First-principles data

Q: What does PBEsol give for antifluorite disodium selenide?
A: The conventional cell volume (Z = 4) is 310.2 Å³ and the volume per atom is 25.85 Å³.